First-principles data

| Formula | Method | Magnetic moment [μB per formula unit] |
|---|---|---|
| wurtzite-derived Mg2SbN3 | DFT-HSE06 | 0.00 |